DFT results

zinc blende AlAs [F-43m] by PET-MAD-S 1.6+D3(BJ) (machine-learned potential) -> volume of the unit cell (Z = 4) 180.7 Å³
PtIr<sub>2</sub>Ge<sub>7</sub> [I4/mmm] by DFT-r2SCAN -> volume of the conventional unit cell (40 atoms) 680.4 Å³
Ge<sub>2</sub>Si [Imm2] by DFT-PBEsol -> unit-cell volume (12 atoms) 260.8 Å³
C20H12O5W [P-1] by r²SCAN+rVV10 -> unit cell volume 836.0 Å³, number of formula units Z 2
BeLiAs [P6<sub>3</sub>/mmc] by DFT-PBEsol -> unit cell volume (Z = 2) 76.75 Å³, volume per atom 12.79 Å³
Rb2CaSiO4 [I-4] by DFT (LDA) -> unit cell volume 267.4 Å³, number of atoms in the cell 16, volume per atom 16.71 Å³
GeSi<sub>3</sub>O<sub>8</sub> [P2/m] by SevenNet-l3i5 (machine-learned potential) -> cell volume V 100.8 Å³, number of atoms in the cell 12
In<sub>2</sub>AsP [P3m1] by DFT-PBEsol -> unit cell volume (4 atoms) 106.4 Å³, volume per atom 26.61 Å³